DFT results

According to r²SCAN, Nb2Zr2Ba2RbCsO12 (P-4m2) has a unit-cell volume of 285.0 Å³ and a number of atoms in the cell of 20.
At the r2SCAN+rVV10 level, B4AsP3 (Pmn21) shows a unit-cell volume of 193.4 Å³ and a number of atoms in the cell of 16.
At the r2SCAN0 level, ordered Na0.5Li0.5Cl (I41/amd) shows a unit-cell volume of 310.4 Å³, a number of atoms in the cell of 16 and a volume per atom of 19.40 Å³.
At the PET-OMAD-S (machine-learned potential) level, W2MoAl (P42/mmc) shows a unit-cell volume (Z = 2) of 120.8 Å³.
At the r2SCAN+rVV10 level, In2Ba3N2 (Cmcm) shows a unit-cell volume (Z = 4) of 813.4 Å³.
At the r²SCAN level, Ni12Co5FeMn2 (Pm) shows a unit-cell volume of 219.1 Å³ and a number of atoms in the cell of 20.
At the GGA-PBE level, CdHgZnS3 (P3m1) shows a unit-cell volume of 146.1 Å³ and a number of formula units Z of 1.
According to r²SCAN, MoTi3N2 (Imm2) has a unit-cell volume of 149.6 Å³ and a number of atoms in the cell of 12.